First-principles data

## BaCaZnSe3 (space group Cmcm, #63)
r²SCAN+rVV10 shifted to the HSE06 gap results
refractive index at long wavelengths: 2.35
electronic permittivity: 5.52
refractive index at 589 nm: 2.48
birefringence at long wavelengths: 0.021
birefringence at 589 nm: 0.026
Abbe number: 13

## Sc4Ru7As6 (space group Im-3m)
r2SCAN results
formation energy: -0.86 eV per atom

## schreibersite (triiron phosphide)
r2SCAN results
volume: 11.4 Å³ per atom

## Zr2NbMo3 (space group R-3m, #166)
r²SCAN+rVV10 results
volume: 18.6 Å³ per atom

## GdOF (gadolinium oxide fluoride) (space group P4/nmm, #129)
r²SCAN shifted to the HSE06 gap results
refractive index at long wavelengths: 1.79
electronic permittivity: 3.20
refractive index at 589 nm: 1.81
birefringence at long wavelengths: 0.055
birefringence at 589 nm: 0.059
Abbe number: 62
measured: GdOF (phase not stated): refractive index = 1.8 (at 589 nm)

## Si39P2Se40S39 (space group P1, #1)
vdW-DF3-opt2 results
formation energy: -0.49 eV per atom

## ordered Hf0.5Zr0.5O2 (space group Pc, #7), substitutional F on the O site adjacent to a Hf vacancy defect, an ordered alloy
HSE06 results
remark: F_O–v_Hf can rearrange into a lower defect; v_Hf can rearrange into a lower defect
binding energy (positive if they attract) (Fermi level at mid-gap): 1.55 eV
binding energy (positive if they attract) (Fermi level at the conduction band's bottom): 0.96 eV

## SrLaI2Br2 (space group C2/c)
r²SCAN+rVV10 results
quadrupole coupling size (La): 40.6 MHz
highest NQR line (La): 8.56 MHz
field gradient Vzz (I): 6.82 ×10²¹ V/m²
field gradient's asymmetry (I): 0.29
quadrupole coupling size (I): 113 MHz
highest NQR line (I): 33.5 MHz

## Ti4MoC5(001) (space group I4/m, #87), slab: large
RPBE results
adsorption energy of O by RPBE: 0.272 eV

## Ho3Ag4Sn4 (space group Immm, #71)
r2SCAN results
formation energy: -0.52 eV per atom

## KPt5 (space group P6/mmm, #191)
r2SCAN results
plasma frequency: 4.86 eV
rms Fermi velocity: 4.64 ×10⁵ m/s
resistivity times mean free path: 10.7 ×10⁻¹⁶ Ω m²
lowest plasma frequency: 4.57 eV
highest plasma frequency: 5.41 eV
resistivity times mean free path along best axis: 8.58 ×10⁻¹⁶ Ω m²

## Mg2Zn2Al3 (space group C2/m, #12)
r2SCAN results
quadrupole coupling size (Zn): 3.11 MHz
highest NQR line (Zn): 0.924 MHz

## K3Ba2US6 (space group C2/m)
r²SCAN+rVV10 results
rms displacement at 298 K (K, a): 0.168 Å
rms displacement at 298 K (K, b): 0.145 Å
rms displacement at 298 K (K, c): 0.149 Å
rms displacement at 298 K (Ba, a): 0.096 Å
rms displacement at 298 K (Ba, b): 0.095 Å
rms displacement at 298 K (Ba, c): 0.126 Å

## Fm-3m Co(100) on Fd-3m CoAl2O4(100)
r²SCAN+rVV10 results
remark: this method failed a lab check: work of separation
work of separation: 2.04 J/m²

## Zr2NiRuSb2 (space group I-42d)
r2SCAN results
remark: signs depend on the cell's orientation
Pockels coefficient (r63): 0.65 pm/V
Pockels coefficient (r41): 0.46 pm/V

## PdF5 (space group C2/c, #15), neutral F vacancy defect (site 2 of 3), 36-atom cell, Pd-rich
HSE06+D3(BJ) results
remark: doubtful: it includes the strain energy of another functional's geometry
formation energy: -0.67 eV